rhombohedral intermetallic CoPdNi2 (No. 160); DFT (PBEsol); cell volume V (hexagonal axes): 139.8 Å³; number of formula units Z: 3
trigonal silver bromide AgBr2 (No. 164); r2SCAN+rVV10; cell volume V: 77.61 Å³; number of atoms in the cell: 3
LiBaH3 (Pm-3m); r2SCANh; cell volume V: 63.65 Å³; number of formula units Z: 1
orthorhombic ZnHgSTe (No. 25); r2SCAN meta-GGA; cell volume V: 107.8 Å³; number of atoms in the cell: 4